Computed values

Formula  Symmetry  Method  Calculated energy gap [eV]
TcSeS  F-43m  DFT-HSE06  0.62